formula  symmetry  functional  ML-potential formation energy E_form [eV/atom]  ML-potential energy difference with respect to the mixture or the alternative candidate [meV/atom]  pressure predicted by a machine-learning interatomic potential for the DFT-relaxed cell [GPa]
SrTa2O6  P4/mmm  the learned potential PET-OMATPES (at r2SCAN's structures)  -3.327  -8  1